At the r2SCAN+rVV10 level, SrAu2Bi4 (Cmmm) shows an E_hull of 84 meV atom⁻¹, a cohesive energy of 3.10 eV atom⁻¹, a density of states at the Fermi level of 0.37 per eV per atom, a bare linear specific-heat coefficient γb of 6.16 mJ/(mol K²), a D_calc of 10.81 g/cm3 and a formation energy per atom including spin-orbit coupling of -0.277 eV atom⁻¹.
According to DFT-r2SCAN, SrRhGa2 (R-3m, No. 166) has an E_hull of 67 meV atom⁻¹, a cohesive energy of 3.87 eV atom⁻¹, a density of states at the Fermi level of 0.49 per eV per atom, a bare linear specific-heat coefficient γb of 4.60 mJ/(mol K²) and a D_calc of 6.24 g/cm3.
At the DFT-r2SCAN level, BaPtIn5 (P4/mmm, No. 123) shows an E_hull of 106 meV atom⁻¹, a cohesive energy of 3.29 eV atom⁻¹, a density of states at the Fermi level of 0.35 per eV per atom, a bare linear specific-heat coefficient γb of 5.74 mJ/(mol K²), a D_calc of 8.17 g/cm3 and a formation energy per atom including spin-orbit coupling of -0.472 eV atom⁻¹.
According to r2SCAN+rVV10, SrInSe2 (P4/mmm, No. 123) has an E_hull of 99 meV atom⁻¹, a cohesive energy of 3.92 eV atom⁻¹, a density of states at the Fermi level of 0.31 per eV per atom, a bare linear specific-heat coefficient γb of 2.96 mJ/(mol K²) and a D_calc of 5.37 g/cm3.
According to DFT-r2SCAN, La14Co3Pt6 (P3m1, No. 156) has an E_hull of 56 meV atom⁻¹, a cohesive energy of 5.17 eV atom⁻¹, a density of states at the Fermi level of 0.93 per eV per atom, a bare linear specific-heat coefficient γb of 50.6 mJ/(mol K²), a D_calc of 8.56 g/cm3 and a formation energy per atom including spin-orbit coupling of -0.664 eV atom⁻¹.
According to DFT-r2SCAN, CaMgZn (Pbcm, No. 57) has an E_hull of 25 meV atom⁻¹, a cohesive energy of 1.95 eV atom⁻¹, a density of states at the Fermi level of 0.47 per eV per atom, a bare linear specific-heat coefficient γb of 3.30 mJ/(mol K²) and a D_calc of 2.92 g/cm3.
At the DFT-r2SCAN level, Ba2Ag4AuGa3 (P-4m2, No. 115) shows an E_hull of 84 meV atom⁻¹, a cohesive energy of 3.06 eV atom⁻¹, a density of states at the Fermi level of 0.56 per eV per atom, a bare linear specific-heat coefficient γb of 13.3 mJ/(mol K²), a D_calc of 7.77 g/cm3 and a formation energy per atom including spin-orbit coupling of -0.314 eV atom⁻¹.
At the DFT-r2SCAN level, CaIrAl6 (P4/mmm, No. 123) shows an E_hull of 72 meV atom⁻¹, a cohesive energy of 4.31 eV atom⁻¹, a density of states at the Fermi level of 0.33 per eV per atom, a bare linear specific-heat coefficient γb of 6.16 mJ/(mol K²), a D_calc of 4.25 g/cm3 and a formation energy per atom including spin-orbit coupling of -0.462 eV atom⁻¹.
According to DFT-r2SCAN, Ta4Nb3Ni6 (R-3m, No. 166) has an E_hull of 4 meV atom⁻¹, a cohesive energy of 6.33 eV atom⁻¹, a density of states at the Fermi level of 1.03 per eV per atom, a bare linear specific-heat coefficient γb of 31.7 mJ/(mol K²), a D_calc of 12.13 g/cm3 and a formation energy per atom including spin-orbit coupling of -0.252 eV atom⁻¹.
According to DFT-r2SCAN, Mg3Rh4Sb (R-3m, No. 166) has an E_hull of 14 meV atom⁻¹, a cohesive energy of 4.32 eV atom⁻¹, a density of states at the Fermi level of 0.22 per eV per atom, a bare linear specific-heat coefficient γb of 4.24 mJ/(mol K²), a D_calc of 8.32 g/cm3 and a formation energy per atom including spin-orbit coupling of -0.630 eV atom⁻¹.
According to DFT-r2SCAN, Nb2GaC (R-3m) has an E_hull of 87 meV atom⁻¹, a cohesive energy of 6.35 eV atom⁻¹, a density of states at the Fermi level of 0.44 per eV per atom, a bare linear specific-heat coefficient γb of 4.16 mJ/(mol K²) and a D_calc of 7.61 g/cm3. Experimentally, Nb2GaC (P63/mmc) has a density of 7.73 g/cm³ (theoretical density from lattice parameters).
According to DFT-r2SCAN, Y2TiCo2 (Immm, No. 71) has an E_hull of 129 meV atom⁻¹, a cohesive energy of 4.56 eV atom⁻¹, a density of states at the Fermi level of 0.69 per eV per atom, a bare linear specific-heat coefficient γb of 8.20 mJ/(mol K²) and a D_calc of 5.90 g/cm3.
According to DFT-r2SCAN, Sr2MgPt4In3 (P-4m2, No. 115) has an E_hull of 57 meV atom⁻¹, a cohesive energy of 4.32 eV atom⁻¹, a density of states at the Fermi level of 0.45 per eV per atom, a bare linear specific-heat coefficient γb of 10.6 mJ/(mol K²), a D_calc of 9.52 g/cm3 and a formation energy per atom including spin-orbit coupling of -0.762 eV atom⁻¹.
According to DFT-r2SCAN, HfZrRu2 (P4/mmm, No. 123) has an E_hull of 2 meV atom⁻¹, a cohesive energy of 6.95 eV atom⁻¹, a density of states at the Fermi level of 0.20 per eV per atom, a bare linear specific-heat coefficient γb of 1.92 mJ/(mol K²), a D_calc of 11.47 g/cm3 and a formation energy per atom including spin-orbit coupling of -0.794 eV atom⁻¹.
According to DFT-r2SCAN, KMo6S8 (R-3) has an E_hull of 29 meV atom⁻¹, a cohesive energy of 4.79 eV atom⁻¹, a density of states at the Fermi level of 0.52 per eV per atom, a bare linear specific-heat coefficient γb of 18.6 mJ/(mol K²) and a D_calc of 4.89 g/cm3.
According to r2SCAN+U+rVV10, FeAuBr5 (C2/c, No. 15) has an E_hull of 105 meV atom⁻¹, a density of states at the Fermi level of 0.08 per eV per atom, a bare linear specific-heat coefficient γb of 1.26 mJ/(mol K²), a D_calc of 4.99 g/cm3 and a formation energy per atom including spin-orbit coupling of -0.347 eV atom⁻¹.
At the DFT-r2SCAN level, YMg3Pd12 (P4/mmm, No. 123) shows an E_hull of 15 meV atom⁻¹, a cohesive energy of 4.21 eV atom⁻¹, a density of states at the Fermi level of 0.81 per eV per atom, a bare linear specific-heat coefficient γb of 30.6 mJ/(mol K²) and a D_calc of 9.50 g/cm3.
At the DFT-r2SCAN level, TiMnB4 (P6/mmm, No. 191) shows an E_hull of 2 meV atom⁻¹, a cohesive energy of 6.17 eV atom⁻¹, a density of states at the Fermi level of 0.13 per eV per atom, a bare linear specific-heat coefficient γb of 1.80 mJ/(mol K²) and a D_calc of 4.96 g/cm3.
According to DFT-r2SCAN, VPd8Zn2 (C2/m, No. 12) has an E_hull of 42 meV atom⁻¹, a cohesive energy of 4.01 eV atom⁻¹, a density of states at the Fermi level of 0.60 per eV per atom, a bare linear specific-heat coefficient γb of 15.5 mJ/(mol K²) and a D_calc of 10.73 g/cm3.
At the DFT-r2SCAN level, CaLaZn3 (Cmcm, No. 63) shows an E_hull of 26 meV atom⁻¹, a cohesive energy of 2.40 eV atom⁻¹, a density of states at the Fermi level of 0.86 per eV per atom, a bare linear specific-heat coefficient γb of 10.15 mJ/(mol K²) and a D_calc of 5.15 g/cm3.
At the DFT-r2SCAN level, Y2CuAuAl6 (P4mm, No. 99) shows an E_hull of 1 meV atom⁻¹, a cohesive energy of 4.28 eV atom⁻¹, a density of states at the Fermi level of 0.25 per eV per atom, a bare linear specific-heat coefficient γb of 5.8 mJ/(mol K²), a D_calc of 5.31 g/cm3 and a formation energy per atom including spin-orbit coupling of -0.578 eV atom⁻¹.
At the DFT-r2SCAN level, Ta8Cr (I4/mmm, No. 139) shows an E_hull of 62 meV atom⁻¹, a cohesive energy of 7.41 eV atom⁻¹, a density of states at the Fermi level of 1.12 per eV per atom, a bare linear specific-heat coefficient γb of 23.67 mJ/(mol K²), a D_calc of 15.85 g/cm3 and a formation energy per atom including spin-orbit coupling of 0.050 eV atom⁻¹.
According to DFT-r2SCAN, Y2FeNi2 (Immm, No. 71) has an E_hull of 44 meV atom⁻¹, a cohesive energy of 4.70 eV atom⁻¹, a density of states at the Fermi level of 0.62 per eV per atom, a bare linear specific-heat coefficient γb of 7.30 mJ/(mol K²) and a D_calc of 6.39 g/cm3.
At the DFT-r2SCAN level, Mg6CuGa (I4/mmm, No. 139) shows an E_hull of 71 meV atom⁻¹, a cohesive energy of 2.16 eV atom⁻¹, a density of states at the Fermi level of 0.34 per eV per atom, a bare linear specific-heat coefficient γb of 6.40 mJ/(mol K²) and a D_calc of 2.95 g/cm3.
At the DFT-r2SCAN level, Ga3Sn (Cmcm, No. 63) shows an E_hull of 153 meV atom⁻¹, a cohesive energy of 2.79 eV atom⁻¹, a density of states at the Fermi level of 0.42 per eV per atom, a bare linear specific-heat coefficient γb of 3.96 mJ/(mol K²), a D_calc of 6.63 g/cm3 and a formation energy per atom including spin-orbit coupling of 0.155 eV atom⁻¹.
At the DFT-r2SCAN level, Sc4Fe3Ga16 (P4/mmm, No. 123) shows an E_hull of 20 meV atom⁻¹, a cohesive energy of 3.67 eV atom⁻¹, a density of states at the Fermi level of 0.33 per eV per atom, a bare linear specific-heat coefficient γb of 17.7 mJ/(mol K²) and a D_calc of 6.48 g/cm3.
At the r2SCAN+U level, BaGdCo2O5 (P4/mmm, No. 123) shows an E_hull of 27 meV atom⁻¹, a density of states at the Fermi level of 0.10 per eV per atom, a bare linear specific-heat coefficient γb of 2.16 mJ/(mol K²) and a D_calc of 7.11 g/cm3.
At the DFT-r2SCAN level, InGaSn3 (P21/m, No. 11) shows an E_hull of 136 meV atom⁻¹, a cohesive energy of 2.87 eV atom⁻¹, a density of states at the Fermi level of 0.44 per eV per atom, a bare linear specific-heat coefficient γb of 5.25 mJ/(mol K²), a D_calc of 6.69 g/cm3 and a formation energy per atom including spin-orbit coupling of 0.138 eV atom⁻¹.
At the DFT-r2SCAN level, Mn5Ga3 (Cmmm) shows an E_hull of 25 meV atom⁻¹, a cohesive energy of 3.26 eV atom⁻¹, a density of states at the Fermi level of 0.58 per eV per atom, a bare linear specific-heat coefficient γb of 10.96 mJ/(mol K²) and a D_calc of 7.10 g/cm3.
According to DFT-r2SCAN, Ir2GaB2 (I4/mmm, No. 139) has an E_hull of 11 meV atom⁻¹, a cohesive energy of 6.21 eV atom⁻¹, a density of states at the Fermi level of 0.34 per eV per atom, a bare linear specific-heat coefficient γb of 4.05 mJ/(mol K²), a D_calc of 13.83 g/cm3 and a formation energy per atom including spin-orbit coupling of -0.293 eV atom⁻¹.
According to DFT-r2SCAN, NbV5W6 (Immm, No. 71) has an E_hull of 43 meV atom⁻¹, a cohesive energy of 6.52 eV atom⁻¹, a density of states at the Fermi level of 0.79 per eV per atom, a bare linear specific-heat coefficient γb of 22.4 mJ/(mol K²), a D_calc of 13.54 g/cm3 and a formation energy per atom including spin-orbit coupling of -0.037 eV atom⁻¹.
At the r2SCAN+U level, TiO (P1) shows an E_hull of 96 meV atom⁻¹, a density of states at the Fermi level of 0.04 per eV per atom, a bare linear specific-heat coefficient γb of 0.18 mJ/(mol K²) and a D_calc of 4.97 g/cm3. Experimentally, TiO (cubic, Fm-3m) has a density of 4.95 g/cm³ (298 K).